Simulation summary

[HSE06] SnGe2O6 in C2/c, (11-1) slab, terminated by O over Ge, from the bulk band edges: surface ionization energy = 9.83 eV
[r2SCAN] ScIr6Ga5 in Cmmm: worst-axis ρ0λ = 27.8 ×10⁻¹⁶ Ω m²
[r2SCAN+rVV10] InGeSe3 in P-31m: κ_lat along the highest-conductivity axis (T = 300 K, r2SCAN+rVV10) = 4.6 W/m·K
[r2SCANh+SOC] PbZrP2O8 in P-3m1, on the lattice of BaZrP2O8: theoretical energy band gap = 4.41 eV
[vdW-DF2] NiAs-type titanium(II) sulfide, -2.4% uniaxial strain along [1-100]: lowest ω_opt(Γ) (< 0 if imaginary) = 204.7 cm⁻¹
[r2SCAN+SOC] SrMoON2 in P2_1/c: hole-band spin splitting = 0.00 meV, α (VB spin splitting) = 0.00 eV Å, conduction-electron spin splitting = 0.00 meV, conduction band spin splitting parameter αc = 0.00 eV Å
[HSE06+SOC] CaSn2Se3 in Immm, electrons: thermopower at room temperature for a doping level of 1e+18 cm⁻³ = -401 μV/K, thermopower at room temperature for a doping level of 1e+19 cm⁻³ = -217 μV/K, thermopower at room temperature for a doping level of 1e+20 cm⁻³ = -102 μV/K, thermopower at room temperature for a doping level of 1e+21 cm⁻³ = -30 μV/K
[r2SCAN+rVV10] Th(C2O4)2·2H2O in C2/c: theoretical band gap of the monolayer = 3.85 eV, theoretical Eg (monolayer, with SOC) = 3.81 eV